Simulation summary

formula; space group; theory; orbital moment of Cu for c-axis magnetisation [μB]; μ_orb of Cu (spins ∥ a) [μB]
CuPt3Mn2; #47; r²SCAN + spin-orbit coupling; 0.009; 0.002